Computed values

Task: estimate the r2SCAN+rVV10 result for a (01-12)-oriented surface of ZnGeF6 [R-3].
Answer: surface IE (semilocal DFT) 10.65 eV and surface electron affinity at the semilocal level 5.14 eV

Q: What does r2SCAN+rVV10 give for a (001)-oriented surface of CsBa2SrCN5F4 [Cmme]?
A: The surface IE (semilocal DFT) is 1.87 eV and the surface electron affinity at the semilocal level is -1.25 eV.